amorphous Hf0.52Zr0.31Si0.17O2
functional: r2SCAN+rVV10
remark: a learned potential made the glass; this method failed its lab check; its conductivities tend to be low
thermal conductivity (Allen-Feldman, 600 K): 0.940 W m⁻¹ K⁻¹

a-Ta₂O₅-Al₂O₃-ZrO₂ (27.6 mol% ZrO₂ and 13.8 mol% Al₂O₃, balance Ta₂O₅)
functional: r2SCAN+rVV10
remark: a learned potential made the glass; this method failed its lab check; its conductivities tend to be low
thermal conductivity (Allen-Feldman, 100 K): 0.377 W m⁻¹ K⁻¹
thermal conductivity (Allen-Feldman, 150 K): 0.519 W m⁻¹ K⁻¹
thermal conductivity (Allen-Feldman, 200 K): 0.623 W m⁻¹ K⁻¹
thermal conductivity (Allen-Feldman, 250 K): 0.700 W m⁻¹ K⁻¹
thermal conductivity (Allen-Feldman, 400 K): 0.833 W m⁻¹ K⁻¹
thermal conductivity (Allen-Feldman, 500 K): 0.877 W m⁻¹ K⁻¹

amorphous C7H3 (density 1.951 g/cm³)
functional: r2SCAN+rVV10
remark: a learned potential made the glass; this method failed its lab check; its conductivities tend to be low
thermal conductivity (Allen-Feldman, 600 K): 1.93 W m⁻¹ K⁻¹

amorphous Si50Ti25La16Sr9 oxide
functional: r2SCAN+rVV10
remark: a learned potential made the glass; this method failed its lab check; its conductivities tend to be low
thermal conductivity (Allen-Feldman, 100 K): 0.387 W m⁻¹ K⁻¹
thermal conductivity (Allen-Feldman, 150 K): 0.521 W m⁻¹ K⁻¹
thermal conductivity (Allen-Feldman, 200 K): 0.614 W m⁻¹ K⁻¹
thermal conductivity (Allen-Feldman, 250 K): 0.681 W m⁻¹ K⁻¹
thermal conductivity (Allen-Feldman, 400 K): 0.798 W m⁻¹ K⁻¹
thermal conductivity (Allen-Feldman, 500 K): 0.840 W m⁻¹ K⁻¹

amorphous Sn41Zn34Ga25 oxide
functional: r2SCAN+rVV10
remark: a learned potential made the glass; this method failed its lab check; its conductivities tend to be low
thermal conductivity (Allen-Feldman, 100 K): 0.458 W m⁻¹ K⁻¹
thermal conductivity (Allen-Feldman, 150 K): 0.607 W m⁻¹ K⁻¹
thermal conductivity (Allen-Feldman, 200 K): 0.710 W m⁻¹ K⁻¹
thermal conductivity (Allen-Feldman, 250 K): 0.781 W m⁻¹ K⁻¹
thermal conductivity (Allen-Feldman, 400 K): 0.891 W m⁻¹ K⁻¹
thermal conductivity (Allen-Feldman, 500 K): 0.924 W m⁻¹ K⁻¹

amorphous silicon-carbon-hydrogen (22 at.% Si, 64 at.% C and 14 at.% H, density 2.324 g/cm³)
functional: r2SCAN+rVV10
remark: a learned potential made the glass; this method failed its lab check; its conductivities tend to be low
thermal conductivity (Allen-Feldman, 100 K): 0.409 W m⁻¹ K⁻¹
thermal conductivity (Allen-Feldman, 150 K): 0.635 W m⁻¹ K⁻¹
thermal conductivity (Allen-Feldman, 200 K): 0.807 W m⁻¹ K⁻¹
thermal conductivity (Allen-Feldman, 250 K): 0.935 W m⁻¹ K⁻¹
thermal conductivity (Allen-Feldman, 400 K): 1.16 W m⁻¹ K⁻¹
thermal conductivity (Allen-Feldman, 500 K): 1.24 W m⁻¹ K⁻¹

amorphous Al0.61Si0.23Y0.16O1.61
functional: r2SCAN+rVV10
remark: a learned potential made the glass; this method failed its lab check; its conductivities tend to be low
thermal conductivity (Allen-Feldman, 600 K): 1.25 W m⁻¹ K⁻¹

amorphous Zn0.54Ga0.46O1.23
functional: r2SCAN+rVV10
remark: a learned potential made the glass; this method failed its lab check; its conductivities tend to be low
thermal conductivity (Allen-Feldman, 600 K): 0.861 W m⁻¹ K⁻¹

amorphous Nb0.51Ta0.17Ti0.12Te0.2O2.34
functional: r2SCAN+rVV10
remark: a learned potential made the glass; this method failed its lab check; its conductivities tend to be low
thermal conductivity (Allen-Feldman, 600 K): 0.832 W m⁻¹ K⁻¹

amorphous Si-N-B-C (28 at.% N, 15 at.% B and 11 at.% C, balance Si, density 2.865 g/cm³)
functional: r2SCAN+rVV10
remark: a learned potential made the glass; this method failed its lab check; its conductivities tend to be low
thermal conductivity (Allen-Feldman, 100 K): 0.480 W m⁻¹ K⁻¹
thermal conductivity (Allen-Feldman, 150 K): 0.748 W m⁻¹ K⁻¹
thermal conductivity (Allen-Feldman, 200 K): 0.939 W m⁻¹ K⁻¹
thermal conductivity (Allen-Feldman, 250 K): 1.07 W m⁻¹ K⁻¹
thermal conductivity (Allen-Feldman, 400 K): 1.28 W m⁻¹ K⁻¹
thermal conductivity (Allen-Feldman, 500 K): 1.34 W m⁻¹ K⁻¹

amorphous Ge44Se44Te12
functional: r2SCAN+rVV10
remark: a learned potential made the glass; this method failed its lab check; its conductivities tend to be low
thermal conductivity (Allen-Feldman, 600 K): 0.176 W m⁻¹ K⁻¹

amorphous boron-carbon-hydrogen (28 at.% B, 65 at.% C and 7 at.% H, density 1.862 g/cm³)
functional: r2SCAN+rVV10
remark: a learned potential made the glass; this method failed its lab check; its conductivities tend to be low
thermal conductivity (Allen-Feldman, 600 K): 2.16 W m⁻¹ K⁻¹

amorphous La0.51Ta0.49O1.99
functional: r2SCAN+rVV10
remark: a learned potential made the glass; this method failed its lab check; its conductivities tend to be low
thermal conductivity (Allen-Feldman, 600 K): 0.778 W m⁻¹ K⁻¹

amorphous In70Sn25Ge5 oxide
functional: r2SCAN+rVV10
remark: a learned potential made the glass; this method failed its lab check; its conductivities tend to be low
thermal conductivity (Allen-Feldman, 100 K): 0.433 W m⁻¹ K⁻¹
thermal conductivity (Allen-Feldman, 150 K): 0.564 W m⁻¹ K⁻¹
thermal conductivity (Allen-Feldman, 200 K): 0.654 W m⁻¹ K⁻¹
thermal conductivity (Allen-Feldman, 250 K): 0.716 W m⁻¹ K⁻¹
thermal conductivity (Allen-Feldman, 400 K): 0.811 W m⁻¹ K⁻¹
thermal conductivity (Allen-Feldman, 500 K): 0.839 W m⁻¹ K⁻¹

amorphous Sb0.16Te0.57S0.27
functional: r2SCAN+rVV10
remark: a learned potential made the glass; this method failed its lab check; its conductivities tend to be low
thermal conductivity (Allen-Feldman, 100 K): 0.130 W m⁻¹ K⁻¹
thermal conductivity (Allen-Feldman, 150 K): 0.136 W m⁻¹ K⁻¹
thermal conductivity (Allen-Feldman, 200 K): 0.138 W m⁻¹ K⁻¹
thermal conductivity (Allen-Feldman, 250 K): 0.139 W m⁻¹ K⁻¹
thermal conductivity (Allen-Feldman, 400 K): 0.140 W m⁻¹ K⁻¹
thermal conductivity (Allen-Feldman, 500 K): 0.141 W m⁻¹ K⁻¹

amorphous Al0.44Y0.23Hf0.19Ti0.14O1.67
functional: r2SCAN+rVV10
remark: a learned potential made the glass; this method failed its lab check; its conductivities tend to be low
thermal conductivity (Allen-Feldman, 600 K): 1.16 W m⁻¹ K⁻¹

amorphous Ga0.4In0.32Zn0.28Ox
functional: r2SCAN+rVV10
remark: a learned potential made the glass; this method failed its lab check; its conductivities tend to be low
thermal conductivity (Allen-Feldman, 100 K): 0.442 W m⁻¹ K⁻¹
thermal conductivity (Allen-Feldman, 150 K): 0.570 W m⁻¹ K⁻¹
thermal conductivity (Allen-Feldman, 200 K): 0.655 W m⁻¹ K⁻¹
thermal conductivity (Allen-Feldman, 250 K): 0.712 W m⁻¹ K⁻¹
thermal conductivity (Allen-Feldman, 400 K): 0.800 W m⁻¹ K⁻¹
thermal conductivity (Allen-Feldman, 500 K): 0.827 W m⁻¹ K⁻¹

amorphous Hf41Si32Al27 oxide
functional: r2SCAN+rVV10
remark: a learned potential made the glass; this method failed its lab check; its conductivities tend to be low
thermal conductivity (Allen-Feldman, 100 K): 0.328 W m⁻¹ K⁻¹
thermal conductivity (Allen-Feldman, 150 K): 0.461 W m⁻¹ K⁻¹
thermal conductivity (Allen-Feldman, 200 K): 0.563 W m⁻¹ K⁻¹
thermal conductivity (Allen-Feldman, 250 K): 0.639 W m⁻¹ K⁻¹
thermal conductivity (Allen-Feldman, 400 K): 0.773 W m⁻¹ K⁻¹
thermal conductivity (Allen-Feldman, 500 K): 0.819 W m⁻¹ K⁻¹

amorphous C-N-Si-B (19 at.% N, 16 at.% Si and 8 at.% B, balance C, density 2.788 g/cm³)
functional: r2SCAN+rVV10
remark: a learned potential made the glass; the alloy has partly unmixed; this method failed its lab check; its conductivities tend to be low
thermal conductivity (Allen-Feldman, 100 K): 0.472 W m⁻¹ K⁻¹
thermal conductivity (Allen-Feldman, 150 K): 0.816 W m⁻¹ K⁻¹
thermal conductivity (Allen-Feldman, 200 K): 1.12 W m⁻¹ K⁻¹
thermal conductivity (Allen-Feldman, 250 K): 1.37 W m⁻¹ K⁻¹
thermal conductivity (Allen-Feldman, 400 K): 1.87 W m⁻¹ K⁻¹
thermal conductivity (Allen-Feldman, 500 K): 2.05 W m⁻¹ K⁻¹

amorphous Hf0.95La0.05O1.98
functional: r2SCAN+rVV10
remark: a learned potential made the glass; this method failed its lab check; its conductivities tend to be low
thermal conductivity (Allen-Feldman, 100 K): 0.413 W m⁻¹ K⁻¹
thermal conductivity (Allen-Feldman, 150 K): 0.566 W m⁻¹ K⁻¹
thermal conductivity (Allen-Feldman, 200 K): 0.684 W m⁻¹ K⁻¹
thermal conductivity (Allen-Feldman, 250 K): 0.770 W m⁻¹ K⁻¹
thermal conductivity (Allen-Feldman, 400 K): 0.910 W m⁻¹ K⁻¹
thermal conductivity (Allen-Feldman, 500 K): 0.953 W m⁻¹ K⁻¹

amorphous SiB (atomic ratio Si:B = 50:50, density 2.318 g/cm³)
functional: r2SCAN+rVV10
remark: a learned potential made the glass; this method failed its lab check; its conductivities tend to be low
thermal conductivity (Allen-Feldman, 100 K): 0.398 W m⁻¹ K⁻¹
thermal conductivity (Allen-Feldman, 150 K): 0.557 W m⁻¹ K⁻¹
thermal conductivity (Allen-Feldman, 200 K): 0.655 W m⁻¹ K⁻¹
thermal conductivity (Allen-Feldman, 250 K): 0.716 W m⁻¹ K⁻¹
thermal conductivity (Allen-Feldman, 400 K): 0.801 W m⁻¹ K⁻¹
thermal conductivity (Allen-Feldman, 500 K): 0.825 W m⁻¹ K⁻¹

amorphous Al0.46La0.36Hf0.18O1.59
functional: r2SCAN+rVV10
remark: a learned potential made the glass; this method failed its lab check; its conductivities tend to be low
thermal conductivity (Allen-Feldman, 100 K): 0.375 W m⁻¹ K⁻¹
thermal conductivity (Allen-Feldman, 150 K): 0.527 W m⁻¹ K⁻¹
thermal conductivity (Allen-Feldman, 200 K): 0.639 W m⁻¹ K⁻¹
thermal conductivity (Allen-Feldman, 250 K): 0.719 W m⁻¹ K⁻¹
thermal conductivity (Allen-Feldman, 400 K): 0.849 W m⁻¹ K⁻¹
thermal conductivity (Allen-Feldman, 500 K): 0.890 W m⁻¹ K⁻¹

amorphous silicon-boron-hydrogen (27 at.% Si, 36 at.% B and 37 at.% H, density 2.069 g/cm³)
functional: r2SCAN+rVV10
remark: a learned potential made the glass; this method failed its lab check; its conductivities tend to be low
thermal conductivity (Allen-Feldman, 600 K): 0.618 W m⁻¹ K⁻¹

amorphous Ti62Nb24Lu14 oxide
functional: r2SCAN+rVV10
remark: a learned potential made the glass; this method failed its lab check; its conductivities tend to be low
thermal conductivity (Allen-Feldman, 600 K): 1.11 W m⁻¹ K⁻¹